At the r2SCAN+rVV10 level, P63/mmc Ti2AlC(0001) on R-3c Al2O3(0001) shows a shortest distance across of 2.52 Å and an interface dipole of 1.89 eV.